With mBEEF, we obtain for Ba2Mg3Si (space group R-3m) a volume per atom of 29 Å3/atom.
With HSE06 + SOC, we obtain for electrons in the conduction band of HfZrSeS5 (space group Pm) a S (900 K, doping 1e+18 cm⁻³) of -689 μV K⁻¹, a S (900 K, doping 1e+19 cm⁻³) of -491 μV K⁻¹, a S (900 K, doping 1e+20 cm⁻³) of -296 μV K⁻¹ and a S (900 K, doping 1e+21 cm⁻³) of -120 μV K⁻¹.
With HSE06 + SOC, we obtain for electrons in Ca2ZnWN4 (space group Pmn21) a maximum power factor per unit relaxation time (PF/τ) at room temperature of 8.2 ×10¹⁰ W/(m K² s), a maximum power factor per unit relaxation time (PF/τ) at 600 K of 19 ×10¹⁰ W/(m K² s) and a maximum power factor per unit relaxation time (PF/τ) at 900 K of 29 ×10¹⁰ W/(m K² s).
With r2SCAN, we obtain for BaMn2AsP (space group I4mm) (for T = 600 K) an upper cut-off frequency enclosing 50% of the integrated spectral thermal conductivity κ(ω) of 57 cm⁻¹ and an upper cut-off frequency enclosing 90% of the integrated spectral thermal conductivity κ(ω) of 151 cm⁻¹.
With r2SCAN, we obtain for RbBa3Ir6O19 (space group P-3m1) a largest local moment of 0.54 μ_B, a magnetization of 0.02 T, an absolute spin polarisation at the Fermi level of 6 % and an E(lowest non-FM order) − E(FM) of -13 meV per magnetic atom.
With HSE06, we obtain for HfZr7Mo4O16(PO4)8 (space group P1) a formation energy from the elements of -2.8 eV/atom.
With r2SCAN, we obtain for CuPdF4 (space group Pc) a me* (⊥ bc) of 3.6 m_0, an effective mass of electrons along the crystallographic b axis of 4.7 m_0 and an electron mass parallel to the c-axis of 31 m_0.
With r2SCAN, we obtain for FeAu (space group P4/mmm) a compression modulus of 159 GPa.
Calculations on a (10-10) slab of C14 Laves phase TiCr2 (thickness t = 12.5 Å) with PBEsol yield a mean density of states in a window of roughly ±0.2 eV centred on EF of 1.009 states/eV per atom.
Calculations on HfZr2Pd4As4 (space group Pm) with HSE06 + SOC yield a σ/τ at zero doping and T = 300 K of 24 ×10¹⁸ per Ω m s, a σ/τ at zero doping and T = 600 K of 25 ×10¹⁸ per Ω m s and a σ/τ at zero doping and T = 900 K of 28 ×10¹⁸ per Ω m s.
Calculations on Y6SnSe3S2 (space group C2/m) with r2SCAN (remark: metallic, and in good metals electrons carry most of the heat) yield a bulk/shear modulus ratio of 1.70, a speed of sound (longitudinal) of 5.04 km s⁻¹, a shear-wave speed cs of 2.90 km s⁻¹, a Debye sound velocity vD of 3.22 km s⁻¹, a Debye temp. of 331 K and a theoretical minimum κL of 0.72 W m-1 K-1.
With PBEsol, we obtain for Ir3Ge7 (space group Im-3m) a formation energy from the elements of -0.3 eV/atom.
Calculations on NbAsP (space group C2/m) with SOGGA yield a volume per atom of 17 Å3/atom.
With r2SCAN, we obtain for a (0001) slab of Nb10Si6C (space group P-31m) (terminated by a half-occupied layer of Nb, with Nb3Si3 beneath) a work function of 3.4 eV.
With r2SCAN+rVV10, we obtain for K2Cu2HgCl6 (space group C2/m) an n-type DOS effective mass of 0.58 m_0, a conduction-band effective DOS at room temperature of 1.1e+19 per cm³, an energy separation to the next conduction band of 3.07 eV, a valence-band hole effective mass of 2.3 m_0, a valence-band density-of-states effective mass of 2.9 m_0 and an effective density of states in the valence band at room temperature of 1.2e+20 per cm³.
Calculations on C4H4Mo2N2O6 (space group Pbca) with r2SCAN+rVV10 yield a mean Bader charge on molybdenum atoms of 2.83 e, a mean Bader charge on carbon atoms of 0.58 e, a mean Bader charge on oxygen atoms of -0.97 e, a mean Bader charge on nitrogen atoms of -1.33 e and a mean Bader charge on hydrogen atoms of 0.12 e.
Calculations on a (110) slab of Y5AlTe4 (space group I4/m) (Te-terminated, with Y and Te beneath) with r2SCAN+rVV10 yield an outward relaxation of surface Te atoms relative to the slab center of 0.16 Å.
With r2SCAN + SOC, we obtain for Na2ZnGe (space group Cmcm) (remark: The undoped crystal's own electrons and holes change the coefficient by 10 μV/K or more up to 10²⁰ per cm³ at 300 K, up to 10²⁰ at 600 K and up to 10²⁰ at 900 K, and the second set's often at heavier doping and lower temperature too. Those values, of which some even have their sign reversed, hang on the overlap, and on giving electrons and holes the same relaxation time. r2SCAN can close a real gap. HSE06 gives these bands no gap) a S (undoped, τ ∝ 1/DOS, 300 K) of 14 μV K⁻¹, a S (undoped, τ ∝ 1/DOS, 600 K) of 10 μV K⁻¹ and a S (undoped, τ ∝ 1/DOS, 900 K) of -5 μV K⁻¹.
With r2SCAN, we obtain for a (001) slab of LaPS (space group Pnma) (S-terminated, with S and La beneath) a surface energy per unit area of 0.5 J/m².
With r2SCAN, we obtain for ScHfPt4In2 (space group P-6m2) a mean Bader charge on scandium atoms of 1.72 e, a mean Bader charge on hafnium atoms of 1.93 e, a mean Bader charge on platinum atoms of -1.26 e and a mean Bader charge on indium atoms of 0.69 e.
With HSE06, we obtain for Sr2Zn2Al (space group Immm) a mean density of states in a window of roughly ±0.2 eV centred on EF of 0.527 states/eV per atom, an arithmetic mean of the Voigt and Reuss shear moduli of 16.97 GPa, a Hill-averaged Young's modulus of 42.69 GPa, a νH of 0.258, a polycrystalline longitudinal sound velocity of 3.581 km s⁻¹ and a transverse wave speed cT in a polycrystalline solid of 2.045 km s⁻¹.
With r2SCAN+rVV10, we obtain for YCBr (space group C2/m) a C11 of 86.9 GPa, a C12 of 18.2 GPa, a C13 of 16.6 GPa, a C22 of 115 GPa, a C23 of 14.0 GPa and a C33 of 39.5 GPa.
With PBEsol, we obtain for CdSn5TeS5 (space group Cm) a formation energy from the elements of -0.4 eV/atom.
Calculations on HgGa2O4 (space group Fd-3m) with r2SCAN yield a compression modulus of 176 GPa.